Simulation summary

crystal, symmetry, functional, remark, ratio of bulk modulus to shear modulus, longitudinal sound velocity [km s⁻¹], vt [km s⁻¹], mean sound velocity vm [km s⁻¹], T_Debye [K], minimum lattice thermal conductivity [W/m-K]
PdMg2Si2, C2/m, r2SCAN, "metallic, and in good metals electrons carry most of the heat", 2.66, 5.86, 2.93, 3.29, 380, 0.98
Pb3Yb, Pm-3m, r2SCAN, "metallic, and in good metals electrons carry most of the heat", 2.37, 2.53, 1.31, 1.47, 143, 0.31
Sr4Zn2AlSi5, P-6m2, r2SCAN, "metallic, and in good metals electrons carry most of the heat", 1.44, 5.29, 3.18, 3.51, 363, 0.78
In2Ba2O5, Pmm2, r2SCAN, -, 2.20, 5.21, 2.77, 3.10, 360, 0.91
IrCdF6, R-3, r2SCAN, -, 2.19, 2.75, 1.46, 1.63, 202, 0.54
AlPd2Mg3La2, Cm, r2SCAN, "metallic, and in good metals electrons carry most of the heat", 2.10, 4.33, 2.34, 2.61, 274, 0.62
C17H17NO4Zn, C2, r²SCAN+rVV10, -, 2.50, 3.45, 1.76, 1.98, 277, 0.86
C12H22ClNO4, P2_1, r²SCAN+rVV10, -, 2.21, 4.08, 2.17, 2.42, 359, 1.2
ZrInAgS4, Imma, r2SCAN, -, 3.35, 4.66, 2.16, 2.43, 255, 0.62
Zn2AuPt, P4/mmm, r2SCAN, "metallic, and in good metals electrons carry most of the heat", 4.60, 3.75, 1.54, 1.74, 211, 0.63
Y4Ga3Al, Pmm2, r2SCAN, "metallic, and in good metals electrons carry most of the heat", 1.51, 5.11, 3.03, 3.36, 345, 0.74
ZrSi2O6, C2/c, r2SCAN, -, 1.75, 7.11, 4.05, 4.50, 572, 1.5
AuPtMg2, P4/mmm, r2SCAN, "metallic, and in good metals electrons carry most of the heat", 3.17, 3.78, 1.78, 2.00, 234, 0.63
InIrY, P-62m, r2SCAN, "metallic, and in good metals electrons carry most of the heat", 3.08, 4.07, 1.94, 2.18, 234, 0.58
BeCdSe2, Cm, r2SCAN, -, 2.19, 4.40, 2.34, 2.61, 277, 0.64
MoY2Te3O12, Pnma, r²SCAN+rVV10, -, 1.53, 4.69, 2.77, 3.07, 381, 0.99